First-principles data

## La2O2Te [I4/mmm]
r2SCAN results
unit cell volume (Z = 2): 224.6 Å³

## triclinic Zn5CdS2Se4 [P1]
PET-MAD-S 1.6 (machine-learned potential) results
unit cell volume: 270.7 Å³
number of formula units Z: 1